Computed values

r²SCAN+rVV10 run on rock-salt YSb [Fm-3m] finished: volume of the conventional unit cell (8 atoms) = 236.5 Å³, volume per atom = 29.56 Å³
PBEsol run on Sc2GaAlN4 [P4mm] finished: volume of the unit cell (8 atoms) = 81.25 Å³, volume per atom = 10.16 Å³
r2SCAN run on orthorhombic NbCoAl [Pnma] finished: unit cell volume (24 atoms) = 340.8 Å³
r2SCAN run on hexagonal NiSn [P6₃/mmc] finished: conventional cell volume = 68.01 Å³, number of formula units Z = 2